Computed values

r2SCAN run on HfNiAs (Pnma) finished: optical reflectivity R at 450 nm = 45 %, optical reflectivity R at 550 nm = 47 %, optical reflectivity R at 633 nm = 49 %, optical reflectivity R at 650 nm = 50 %
r2SCAN run on Y6PdAg5 (Cmmm) finished: optical reflectivity R at 450 nm = 33 %, optical reflectivity R at 550 nm = 41 %, optical reflectivity R at 633 nm = 48 %, optical reflectivity R at 650 nm = 52 %
r2SCAN run on Ba4Cd3Tl (I4/mmm) finished: optical reflectivity R at 450 nm = 63 %, optical reflectivity R at 550 nm = 62 %, optical reflectivity R at 633 nm = 60 %, optical reflectivity R at 650 nm = 59 %
r2SCAN run on Cu2Au8In (C2/m) finished: optical reflectivity R at 450 nm = 51 %, optical reflectivity R at 550 nm = 62 %, optical reflectivity R at 633 nm = 78 %, optical reflectivity R at 650 nm = 81 %
r²SCAN+rVV10 run on YMnB (P4/nmm) finished: optical reflectivity R at 450 nm = 37 %, optical reflectivity R at 550 nm = 41 %, optical reflectivity R at 633 nm = 46 %, optical reflectivity R at 650 nm = 47 %
r2SCAN run on RhPdIn2 (P4/mmm) finished: optical reflectivity R at 450 nm = 39 %, optical reflectivity R at 550 nm = 39 %, optical reflectivity R at 633 nm = 48 %, optical reflectivity R at 650 nm = 50 %
r2SCAN run on LaPd5 (P6/mmm) finished: optical reflectivity R at 450 nm = 56 %, optical reflectivity R at 550 nm = 59 %, optical reflectivity R at 633 nm = 59 %, optical reflectivity R at 650 nm = 59 %
r2SCAN run on BaNi2Ge (Pmmn) finished: optical reflectivity R at 450 nm = 45 %, optical reflectivity R at 550 nm = 51 %, optical reflectivity R at 633 nm = 54 %, optical reflectivity R at 650 nm = 54 %
r2SCAN run on dhcp Pr finished: optical reflectivity R at 450 nm = 66 %, optical reflectivity R at 550 nm = 65 %, optical reflectivity R at 633 nm = 64 %, optical reflectivity R at 650 nm = 64 %
r2SCAN run on Mg8RuCu2 (Immm) finished: optical reflectivity R at 450 nm = 67 %, optical reflectivity R at 550 nm = 65 %, optical reflectivity R at 633 nm = 65 %, optical reflectivity R at 650 nm = 65 %
r2SCAN run on MoCr2 (Fd-3m) finished: optical reflectivity R at 450 nm = 60 %, optical reflectivity R at 550 nm = 62 %, optical reflectivity R at 633 nm = 64 %, optical reflectivity R at 650 nm = 63 %
r2SCAN run on YTiAs2 (R-3m) finished: optical reflectivity R at 450 nm = 43 %, optical reflectivity R at 550 nm = 43 %, optical reflectivity R at 633 nm = 39 %, optical reflectivity R at 650 nm = 39 %